First-principles data

According to r2SCAN meta-GGA, the MgRh$_4$Tm$_3$ (0001) surface (R-3m) has a surface energy per unit area of 1.77 J/m2.
At the r2SCAN meta-GGA level, NiPd$_2$Ti (P4/mmm) shows a volume of 13.7 Å³/atom.
According to r2SCAN with HSE06 band edges, a $\mathrm{Si_{Zn}}$ center in indium gallium zinc oxide (R3m) (in the growth limit that most favours this defect) (remark: further charges may be stable) has a midgap formation energy of -2.14 eV.
According to r2SCAN meta-GGA, HgMn(SCN)4 (I-4) has an average partial charge on mercury by Bader partitioning of 0.64 e, an average partial charge on manganese by Bader partitioning of 1.58 e, an average partial charge on carbon by Bader partitioning of 0.59 e, an average partial charge on nitrogen by Bader partitioning of -1.44 e and an average partial charge on sulfur by Bader partitioning of 0.30 e.
At the r2SCAN meta-GGA level, orthorhombic antiperovskite Ca$_3$GeO (Pnma) shows a Frohlich constant for electrons of 0.368, a polaron binding energy for electrons of 11 meV, a hole–LO-phonon Fröhlich coupling α$_h$ of 0.374 and a hole-polaron binding energy E$_b$ of 11 meV.
At the r2SCAN meta-GGA level, BaCu2ZrS4 (I222) shows a convex hull distance ΔE$_{hull}$ of 93 meV per atom, a cohesive energy of 4.76 eV atom⁻¹ and a crystal density of 4.16 g/cm^3.
According to r2SCAN meta-GGA, CaPt$_5$Si$_2$ (Immm) has an unscreened Drude plasma energy of 4.25 eV, a lowest bare plasma energy over all polarisations of 3.29 eV, a lowest plasmon energy of 17.27 eV, a plasmonic figure of merit −ε′/ε″ at 633 nm of 0.08, a solar absorptance α$_s$ (opaque) of 42 % and a daylight transmittance of a 10 nm film of 25 %.
At the G₀W₀@r2SCAN level, PrLuO3 (Pnma) (against: Si) (remark: 4f levels left out) shows a computed E$_g$^G₀W₀ of 6.85 eV.
At the r2SCAN meta-GGA level, MnPt$_2$Zr (I4/mmm) shows a hyperbolic spectral bandwidth Δ(ħω) of 0.00 eV and an average interband dielectric loss factor ε″ over the 800–2500 nm band of 41.
According to PBE+D3, MnNi (P4/mmm) has a spin moment per Mn atom of 2.96 Bohr magnetons and a spin moment per Ni atom of 0.00 Bohr magnetons. When MnNi (ordered, alternate (001) Ni and Mn layers) is measured, the ordered moment is 4 μB (for Mn, neutron diffraction).
At the r2SCAN+rVV10 level, CoRh$_3$Si$_8$ (Pm-3m) (remark: doubtful: it includes the strain energy of another functional's geometry) shows a mixing energy relative to CoSi$_2$ and RhSi$_2$ in the Fm-3m structure of -4.207 meV per atom.
According to r2SCAN+rVV10, SbH2Cl6 (C2/c) has an EFG V$_{zz}$ (Sb) of 7.18 ×10²¹ V/m², an EFG asymmetry parameter η at the Sb site of 0.44, a size of the Sb NMR quadrupolar coupling C$_Q$ of 94.3 MHz, a highest-frequency Sb NQR line of 27.3 MHz, an EFG V$_{zz}$ (H) of 2.33 ×10²¹ V/m² and an EFG asymmetry parameter η at the H site of 0.01.
According to r2SCAN+rVV10, K6Si2OS6 (P21/c) has a stiffness matrix element C$_{46}$ of 1.4 GPa.
According to r2SCAN meta-GGA, VWZr (Imma) has a size of the V NMR quadrupolar coupling C$_Q$ of 2.90 MHz, a highest-frequency V NQR line of 0.621 MHz, an EFG V$_{zz}$ (W) of 4.98 ×10²¹ V/m² and an EFG asymmetry parameter η at the W site of 0.82.
At the r2SCAN meta-GGA level, Al$_2$Au$_{10}$La (Fmmm) shows an interband ε$_2$ at 0.5 eV of 115, an interband ε$_2$ at 0.75 eV of 66, an interband ε$_2$ at 1 eV of 47, an interband ε$_2$ at 1.25 eV of 39, an interband ε$_2$ at 1.5 eV of 30 and an interband ε$_2$ at 2 eV of 17.
At the r2SCAN meta-GGA level, ordered Mg$_{0.5}$Cd$_{0.5}$S (P3m1) shows a vibrational free energy at 50 K of 38 meV per atom, a vibrational free energy at 100 K of 34 meV per atom, a vibrational free energy at 200 K of 17 meV per atom, a vibrational free energy at 298 K of -10 meV per atom, a vibrational free energy at 600 K of -135 meV per atom and a vibrational free energy at 1000 K of -359 meV per atom.
According to r2SCAN+D3(BJ), chlorine (I4/m) (remark: doubtful: two programs disagree under rVV10) has a lowest optical-branch frequency at the BZ center (negative for an imaginary mode) of -31.74 cm^-1.
At the SG4 level, AlPd$_6$Ta (P4/mmm) (uniaxially strained by +1% along [001]) shows a near-Fermi-level density of states (DOS, window half-width ≈ 0.2 eV) of 0.116 states/eV per atom, an E$_{strain}$ of 0.904 meV per atom and a uniaxial stress (tension positive) of 2.035 GPa.
According to HSE06+SOC, n-type conduction in ordered PtSe$_{0.5}$S$_{1.5}$ (C2/m) has a peak thermoelectric power factor per relaxation time at 300 K for a thermopower magnitude of 100 μV/K or more of 20 ×10¹⁰ W/(m K² s).
According to r2SCAN meta-GGA, AlTi4N3 (P63/mmc) (at 300 K) has a κ-weighted median phonon group velocity for transport along the most conductive direction of 3.1 km s⁻¹ and a median lifetime of the phonons responsible for heat conduction along the easiest heat-flow direction of 14 ps.
At the MS-PBEl level, Ni substituting for Co in Mg4Co (C2/c) (1 in 6) shows a near-Fermi-level density of states (DOS, window half-width ≈ 0.4 eV) of 0.443 states/eV per atom, a spin polarization ratio near the Fermi energy of -20.76 %, a net spin magnetic moment per cell of 5.653 Bohr magnetons and a largest single-site spin moment (m$_{max}$) of 1.315 Bohr magnetons.
At the r2SCAN meta-GGA level, HfMg (P-3m1) shows a closest Hf–Hf contact distance of 3.03 Å and a closest Mg–Mg contact distance of 3.19 Å.
According to r2SCAN meta-GGA, a random solid solution of Cu$_2$ZnSn$_{0.875}$Ge$_{0.125}$S$_4$ (Pmn2$_1$) has a formation energy from the elements of -0.56 eV atom⁻¹.
According to r2SCAN meta-GGA, O$_7$Si$_2$SrTi (Cmcm) has a computed VBM–CBM gap of 4.25 eV.